Calculated properties

## Rb2PbCd2Se4 [C2/m], at 4 GPa
M05 results
E_onset (α = 10 μm⁻¹): 4.016 eV
589 nm reflectivity: 18.07 %
optical constant n at 589 nm: 2.479
Im(ñ) at 589 nm: 0.000
optical constant n at 193 nm: 2.289
Im(ñ) at 193 nm: 1.893

## Na2Li2TiS2O2 [C2/m], at 16 GPa
r²SCAN results
E_onset (α = 10 μm⁻¹): 1.819 eV
589 nm reflectivity: 24.98 %
optical constant n at 589 nm: 2.690
Im(ñ) at 589 nm: 0.853
optical constant n at 193 nm: 2.293
Im(ñ) at 193 nm: 0.738

## Cs2AlH4F [P4/mmm]
r²SCAN results
E_onset (α = 10 μm⁻¹): 4.706 eV
589 nm reflectivity: 6.928 %
optical constant n at 589 nm: 1.714
Im(ñ) at 589 nm: 0.000
optical constant n at 193 nm: 1.791
Im(ñ) at 193 nm: 0.525

## CaZrO3 [Amm2, orthorhombic], using the PbZrO3 cell parameters
M05-2X results
E_onset (α = 10 μm⁻¹): 8.965 eV
589 nm reflectivity: 8.166 %
optical constant n at 589 nm: 1.800
Im(ñ) at 589 nm: 0.000
optical constant n at 193 nm: 1.996
Im(ñ) at 193 nm: 0.000
experiment: unstrained CaZrO3 (orthorhombic perovskite, Pnma): refractive index 2.06 (at 589 nm, greatest principal value)

## B4As3P [P-43m, cubic]
MGGAC results
E_onset (α = 10 μm⁻¹): 4.117 eV
589 nm reflectivity: 24.84 %
optical constant n at 589 nm: 2.987
Im(ñ) at 589 nm: 0.006
optical constant n at 193 nm: 4.923
Im(ñ) at 193 nm: 3.583

## NaLi2MoO4 [I-42m]
PBEsol results
E_onset (α = 10 μm⁻¹): 4.372 eV
589 nm reflectivity: 10.82 %
optical constant n at 589 nm: 1.956
Im(ñ) at 589 nm: 0.185
optical constant n at 193 nm: 2.426
Im(ñ) at 193 nm: 1.049